Calculated properties

Formula & Space group & Functional & Volume of the conventional unit cell [Å³] & Number of formula units Z \\
\hline
orthorhombic Tl₃PS₄ & Pnma & HSE06 hybrid DFT & 940.2 & 4 \\